First-principles data

We ran PBE on AlCu (Fd-3m) and found that its cell volume V is 441.1 Å³ and its number of atoms in the cell is 32.